HISS+SOC run on Pt2Cu2AsPS4 [No. 8] (remark: doubtful) finished: calculated E_g (direct) = 1.760 eV
HSE06+D3 run on GeH2ClI [No. 33] finished: calculated E_g (direct) = 4.732 eV